GaFrSi2O6 (C222_1, orthorhombic); DFT-r2SCAN; unit-cell volume (Z = 4) 685.6 Å³
AlPtCoTa (F-43m, cubic); DFT-r2SCAN; unit-cell volume (Z = 4) 235.9 Å³
ordered CoGe0.25Si0.75 (R3, rhombohedral); DFT-PBE; unit-cell volume (hexagonal axes) 270.1 Å³; number of atoms in the cell 24
KCuTe (P63/mmc); PET-OMAD-S (machine-learned potential); unit-cell volume (6 atoms) 168.2 Å³; volume per atom 28.03 Å³
Pt5V (Cmmm, orthorhombic); OFR2; unit-cell volume (12 atoms) 176.2 Å³
CaRb2Br4 (C2/m, monoclinic); DFT-r2SCAN; unit-cell volume 497.9 Å³; number of formula units Z 2
crednerite MnCuO2; DFT-PBE (remark: not the ground state); unit-cell volume 94.91 Å³; number of atoms in the cell 8; volume per atom 11.86 Å³
beta-gallia (C2/m, monoclinic); DFT-PBEsol; unit-cell volume 211.6 Å³; number of formula units Z 4